Computed values

According to a model fitted to full electron-phonon transport (PBEsol, on bands fitted to HSE06's), ZnGa<sub>2</sub>GeN<sub>4</sub> (space group Pmn2<sub>1</sub>, orthorhombic) (carriers: electrons) has a best power factor with electrons, as a mean over directions, by a model fitted to full matrix elements of 14 μW/(cm K²).

According to a model fitted to full electron-phonon transport (PBEsol, on bands fitted to HSE06's), Mg2GaSbN4 (space group Pc) (carriers: electrons) has a best power factor with electrons, as a mean over directions, by a model fitted to full matrix elements of 11 μW/(cm K²).